Computed values

formula  symmetry  functional  result
monoclinic Hg$_2$Ge$_2$Bi$_3$As  C2  PET-OMat-S (machine-learned potential)  cell volume V (16 atoms) 534.6 Å³
tetragonal La$_2$InH$_2$  I4/mmm  r²SCAN+rVV10  conventional cell volume 210.9 Å³; number of atoms in the cell 10
hexagonal Ti$_2$S  P6$_3$/mmc  BEEF-vdW  cell volume V 96.80 Å³; number of formula units Z 2
ZrHfMo2Si4  Pmm2  r2SCAN  cell volume 131.0 Å³; number of formula units Z 1
orthorhombic InGa$_3$PAs$_3$  Amm2  SevenNet-0 (machine-learned potential)  volume of the conventional unit cell (16 atoms) 389.6 Å³
trigonal NiAg$_2$In$_3$  P3m1  PBEsol  cell volume V (6 atoms) 114.7 Å³
SiSn  R3m  MACE-MPA-0 (machine-learned potential)  unit cell volume (hexagonal axes) 823.5 Å³; number of formula units Z 15
GaB4N4P  R3m  PBE  unit cell volume (hexagonal axes, Z = 3) 246.3 Å³
CdPt  P-6m2  PET-OMAD-S (machine-learned potential)  cell volume V 33.58 Å³; number of formula units Z 1
alpha-chromium(III) oxide  -  rVV10  unit cell volume (hexagonal axes) 296.1 Å³; number of atoms in the cell 30
TaNi2Se2  Pnma  r²SCAN+rVV10  volume of the conventional unit cell 342.4 Å³; number of atoms in the cell 20
InGaAl₂N₄  P-42m  PET-OMAD-S+D3(BJ) (machine-learned potential)  cell volume V 93.12 Å³; number of formula units Z 1
monoclinic Ru$_4$Cu$_3$Al$_3$  Cm  PBEsol  unit-cell volume (20 atoms) 259.6 Å³
cubic Rb2GeF6  Fm-3m  r²SCAN+rVV10  cell volume (36 atoms) 590.4 Å³; volume per atom 16.40 Å³
rhombohedral Nd$_2$Zn$_{15}$Ge$_2$  R$\bar{3}$m  r2SCAN  unit-cell volume (hexagonal axes) 930.8 Å³; number of atoms in the cell 57
tetragonal LiCdH$_2$  P4/mmm  MACE-MPA-0 (machine-learned potential)  unit-cell volume (Z = 1) 48.97 Å³; volume per atom 12.24 Å³